Calculated properties

According to r2SCAN meta-GGA, Cu4SrSb2 (space group R-3m, #166) has a cell volume V (hexagonal axes) of 407.6 Å³ and a number of formula units Z of 3.

At the DFT (PBEsol) level, In2GaAlSe6 (space group Cm) shows a unit-cell volume of 480.7 Å³ and a number of atoms in the cell of 20.

At the r2SCAN meta-GGA level, Bi2TmO4Cl (space group P4/mmm, #123) shows a unit cell volume of 132.4 Å³ and a number of formula units Z of 1.

At the DFT (PBEsol) level, MoNiCu2 (space group P4mm) shows a volume of the unit cell of 48.24 Å³, a number of atoms in the cell of 4 and a volume per atom of 12.06 Å³.